Calculated properties

Crystal & Space group & Method & Result \\
\hline
Ga$_2$Hf$_6$Ru & No. 189 & r²SCAN & resistivity times mean free path along worst axis 19.9 ×10⁻¹⁶ Ω m² \\
CaGe$_3$ & No. 139 & r²SCAN & resistivity times mean free path along worst axis 27.2 ×10⁻¹⁶ Ω m² \\
BiSbSc$_2$Y$_2$ & No. 107 & r2SCAN+rVV10 & resistivity times mean free path along worst axis 40.5 ×10⁻¹⁶ Ω m²; spin polarisation of current 22 % \\
Ba2Mg16Ag & R3m & r²SCAN & resistivity times mean free path along worst axis 27.7 ×10⁻¹⁶ Ω m² \\
CaCo$_2$La & No. 38 & r²SCAN & resistivity times mean free path along worst axis 70.9 ×10⁻¹⁶ Ω m² \\
Ir$_5$Nb & No. 65 & r²SCAN & resistivity times mean free path along worst axis 14.8 ×10⁻¹⁶ Ω m² \\
Nb2S3 & C2/m & r²SCAN & resistivity times mean free path along worst axis 82.0 ×10⁻¹⁶ Ω m²; spin polarisation of current 4 % \\
BaGa$_5$PdPt & No. 44 & r²SCAN & resistivity times mean free path along worst axis 24.5 ×10⁻¹⁶ Ω m² \\
PdZn$_2$ & No. 35 & r²SCAN & resistivity times mean free path along worst axis 37.4 ×10⁻¹⁶ Ω m² \\
Hf2Rh3Ga & P-3m1 & r²SCAN & resistivity times mean free path along worst axis 14.4 ×10⁻¹⁶ Ω m² \\
Ni$_8$P$_2$Zn & No. 2 & r²SCAN & resistivity times mean free path along worst axis 18.5 ×10⁻¹⁶ Ω m² \\
BaGa$_3$Ni$_5$ & No. 63 & r²SCAN & resistivity times mean free path along worst axis 30.8 ×10⁻¹⁶ Ω m² \\
Rh3Zn8 & C2/m & r²SCAN & resistivity times mean free path along worst axis 20.0 ×10⁻¹⁶ Ω m² \\
Ga$_2$Ni$_9$W & No. 123 & r²SCAN & resistivity times mean free path along worst axis 58.5 ×10⁻¹⁶ Ω m² \\
PRuV & No. 62 & r²SCAN & resistivity times mean free path along worst axis 65.7 ×10⁻¹⁶ Ω m² \\
AuGeMg$_4$ & No. 123 & r²SCAN & resistivity times mean free path along worst axis 16.1 ×10⁻¹⁶ Ω m² \\